Calculated properties

Within PBEsol, B2 CdAg is found to have a volume of the conventional unit cell (Z = 1) of 36.10 Å³.
Within PBEsol, tin [Cmcm] is found to have a volume of the conventional unit cell of 903.9 Å³ and a number of atoms in the cell of 24.
half-Heusler ErPdBi was studied in RPBE, where its volume of the conventional unit cell equals 308.4 Å³, its number of atoms in the cell equals 12 and its volume per atom equals 25.70 Å³.
Within PBEsol, Hf<sub>5</sub>Mn<sub>4</sub>Ru [P4/mmm] is found to have a volume of the conventional unit cell of 154.3 Å³ and a number of atoms in the cell of 10.
Within PBEsol, Nb<sub>3</sub>CoBi [P2<sub>1</sub>/m] is found to have a volume of the conventional unit cell of 181.3 Å³ and a number of formula units Z of 2.
VRu3 [Pm-3m] was studied in r2SCAN, where its volume of the conventional unit cell equals 54.02 Å³ and its number of formula units Z equals 1.
Within BEEF-vdW, Ag2CuAuGa8 [I4/mmm] is found to have a volume of the conventional unit cell of 484.0 Å³ and a number of atoms in the cell of 24.
Within PBEsol, CaPdIn<sub>4</sub> [Cmcm] is found to have a volume of the conventional unit cell (24 atoms) of 553.2 Å³.
Within r2SCAN, Hf2CuZn6 [P-3m1] is found to have a volume of the conventional unit cell of 138.4 Å³ and a number of atoms in the cell of 9.
Within MACE-MPA-0 (machine-learned potential), TaPd4 [I4/m] is found to have a volume of the conventional unit cell (10 atoms) of 155.7 Å³ and a volume per atom of 15.57 Å³.
Y<sub>4</sub>TiF<sub>16</sub> [P-1] was studied in r2SCAN+rVV10, where its volume of the conventional unit cell equals 1129 Å³, its number of atoms in the cell equals 84 and its volume per atom equals 13.44 Å³.
CoPt<sub>5</sub> [Amm2] was studied in r2SCAN, where its volume of the conventional unit cell (12 atoms) equals 179.4 Å³.
Co<sub>10</sub>Pt<sub>5</sub>Ni [Pm] was studied in PET-OMat-S (machine-learned potential), where its volume of the conventional unit cell equals 200.1 Å³ and its number of formula units Z equals 1.
Within r2SCAN, FePd<sub>3</sub>Tl [Cmmm] is found to have a volume of the conventional unit cell of 322.4 Å³ and a number of formula units Z of 4.
Within r2SCAN+D3(BJ), Hf<sub>2</sub>H<sub>4</sub>Se<sub>3</sub>S [Cm] is found to have a volume of the conventional unit cell (Z = 2) of 412.7 Å³ and a volume per atom of 20.64 Å³.
Within r2SCAN+rVV10, MgSi2O5 [Cmcm] is found to have a volume of the conventional unit cell of 301.5 Å³ and a number of atoms in the cell of 32.
Within HSE06, Zn2SeTe [R3m] is found to have a volume of the conventional unit cell (hexagonal axes) of 312.1 Å³, a number of formula units Z of 3 and a volume per atom of 26.01 Å³.
SnZnSeTe [R3m] was studied in rev-vdW-DF2, where its volume of the conventional unit cell (hexagonal axes, Z = 3) equals 332.7 Å³.
GeNb<sub>4</sub>S<sub>8</sub> [P6<sub>3</sub>/mmc] was studied in r2SCAN+rVV10, where its volume of the conventional unit cell equals 516.9 Å³, its number of atoms in the cell equals 26 and its volume per atom equals 19.88 Å³.
Within r2SCAN, Ag<sub>3</sub>Pt [Pm-3m] is found to have a volume of the conventional unit cell (Z = 1) of 66.68 Å³ and a volume per atom of 16.67 Å³.
Within PET-OMAD-S (machine-learned potential), NaSr2RbCl6 [R3] is found to have a volume of the conventional unit cell (hexagonal axes) of 939.3 Å³, a number of atoms in the cell of 30 and a volume per atom of 31.31 Å³.
Within r2SCAN+rVV10, tin diselenide [P-3c1] is found to have a volume of the conventional unit cell of 1170 Å³, a number of formula units Z of 14 and a volume per atom of 27.85 Å³.
Within PBEsol, Pb<sub>2</sub>ZrO<sub>6</sub> [P-3m1] is found to have a volume of the conventional unit cell of 108.6 Å³ and a number of atoms in the cell of 9.
Within PBEsol, Na<sub>2</sub>Zn [I4/mcm] is found to have a volume of the conventional unit cell of 309.4 Å³ and a number of atoms in the cell of 12.
Bi<sub>4</sub>Se<sub>4</sub>I<sub>3</sub>Br [Cm] was studied in HSE06+D3(BJ), where its volume of the conventional unit cell equals 783.1 Å³, its number of atoms in the cell equals 24 and its volume per atom equals 32.63 Å³.
orthorhombic lanthanum gallate [Pnma] was studied in r2SCAN+U, where its volume of the conventional unit cell equals 236.4 Å³, its number of atoms in the cell equals 20 and its volume per atom equals 11.82 Å³.
Within HSE06, antifluorite Li2Se [Fm-3m] is found to have a volume of the conventional unit cell of 213.1 Å³ and a number of formula units Z of 4.
Tl2MnF5 [P4/mmm] was studied in PET-OMat-S (machine-learned potential), where its volume of the conventional unit cell (8 atoms) equals 160.6 Å³ and its volume per atom equals 20.07 Å³.
Within PET-MAD-S 1.6 (machine-learned potential), SnSi<sub>2</sub>CGe<sub>2</sub> [P3m1] is found to have a volume of the conventional unit cell of 116.6 Å³ and a number of formula units Z of 1.
In<sub>6</sub>PAs<sub>4</sub>Sb [Pmm2] was studied in r2SCAN, where its volume of the conventional unit cell equals 348.9 Å³ and its number of formula units Z equals 1.
Within MACE-MPA-0 (machine-learned potential), Heusler MnNi<sub>2</sub>Al is found to have a volume of the conventional unit cell of 194.8 Å³ and a number of atoms in the cell of 16.
BaYAuTe<sub>3</sub> [Cmcm] was studied in MACE-MPA-0 (machine-learned potential), where its volume of the conventional unit cell equals 776.5 Å³ and its number of atoms in the cell equals 24.